crystal & space group & system & method & K$_0$ [GPa] & experimental value \\
\hline
tetragonal Nb$_2$Ru$_5$GaB$_2$ & P4/mbm & - & DFT (r2SCAN) & 278 & - \\
orthorhombic Ca$_3$GaSi$_3$ & Imm2 & - & DFT (r2SCAN) & 59 & - \\
orthorhombic Hf$_2$TiSi$_6$ & C222 & - & SevenNet-0 (machine-learned potential) & 142 & - \\
tetragonal La$_5$Ag$_4$Sn & P4/mmm & - & DFT (r2SCAN) & 54 & - \\
monoclinic Nb$_3$Mo$_2$WC$_2$N$_4$ & Cm & - & MACE-MPA-0 (machine-learned potential) & 369 & - \\
triclinic CaH$_4$P$_2$O$_8$ & P-1 & - & DFT (r2SCAN) & 25 & - \\
tetragonal TiIrPdAl & I-4m2 & - & DFT (r2SCAN) & 213 & - \\
orthorhombic SiP$_2$ & Pbam & - & r2SCAN+rVV10 & 26 & SiP2 (phase not stated): bulk modulus 128.4 GPa (298 K) \\
orthorhombic YSc$_2$As & Cmcm & - & DFT (r2SCAN) & 72 & - \\
tetragonal SrCu$_4$Ge$_3$ & P4/mmm & keeping the SrAg$_4$Ge$_3$ lattice & hybrid DFT (HSE06) & 28 & - \\
cubic HfAu$_4$Zn & F-43m & - & DFT (PBEsol) & 157 & - \\
In2F3 & C2/m & - & DFT (r2SCAN) & 37 & - \\
BeTe & F-43m & - & r2SCAN+rVV10 & 61 & bulk modulus 66.8 GPa \\
trigonal ordered SrCd$_{0.5}$Zn$_{0.5}$OSe & P3m1 & keeping the Sr$_2$CdZnO$_2$S$_2$ lattice & MACE-MPA-0 (machine-learned potential) & 78 & - \\
tetragonal LiIn$_2$AsTe$_2$ & I-4m2 & - & LDA+SOC & 37 & - \\
Sc2TiNbN4 & P2/m & - & DFT (r2SCAN) & 262 & - \\
tetragonal YCuSi & P4/nmm & - & PET-OMat-S (machine-learned potential) & 89 & - \\
tetragonal Tm$_2$Ni$_2$Sn & P4/mbm & - & DFT (r2SCAN) & 100 & - \\
triclinic V$_3$S$_5$ & P1 & - & DFT (r2SCAN) & 59 & - \\
monoclinic ordered In$_{0.1}$Ga$_{0.1}$Al$_{0.8}$As$_{0.4}$Sb$_{0.6}$ & Pm & - & DFT (PBEsol) & 57 & - \\
Zr4AlAs & P4/mcc & - & DFT (PBEsol) & 120 & - \\
trigonal MgCd$_2$SeTe$_2$ & P3m1 & - & PET-OMAD-S (machine-learned potential) & 40 & - \\
monoclinic Pd$_4$AuIn & C2/m & - & DFT (r2SCAN) & 164 & - \\
trigonal ordered CuAl$_{0.5}$Ga$_{0.5}$O$_2$ & P-3m1 & periodic 1/1 multilayer & DFT (PBEsol) & 174 & - \\
monoclinic ordered Cd$_{0.5}$Zn$_{0.5}$S$_{0.75}$Se$_{0.25}$ & Pm & - & PET-OMat-S (machine-learned potential) & 57 & - \\
orthorhombic BaMoON$_2$ & C222$_1$ & - & DFT (r2SCAN) & 116 & - \\
Ca3Mo2O7 & Cc & - & r2SCAN+U & 155 & - \\
trigonal LiCaGaF$_6$ & P-31c & - & r2SCAN+rVV10 & 74 & - \\
TiFeAl & Pnma & - & DFT (r2SCAN) & 123 & - \\
CdZnSb2 & P212121 & - & DFT (r2SCAN) & 48 & - \\
monoclinic Ba$_2$Hf$_3$O$_8$ & C2/m & - & DFT (r2SCAN) & 112 & - \\
tetragonal Mn$_4$FeAl$_5$ & P4/mmm & - & DFT (r2SCAN) & 104 & - \\